{"compound": "ScMnBe4", "space_group": "P63mc", "method": "r²SCAN", "unit cell volume (Z = 2) [Å³]": 132.8, "volume per atom [Å³]": 11.07}
{"compound": "InB2N3", "space_group": "No. 8", "method": "GGA-PBE", "unit cell volume [Å³]": 132.6, "number of atoms in the cell": 12, "volume per atom [Å³]": 11.05}
{"compound": "ScAgZnAl", "space_group": "No. 216", "method": "MACE-MPA-0 (machine-learned potential)", "unit cell volume (Z = 4) [Å³]": 275.0}
{"compound": "Ba2PdTeO6", "space_group": "No. 225", "method": "GGA-PBE", "unit cell volume (Z = 4) [Å³]": 580.0, "volume per atom [Å³]": 14.50}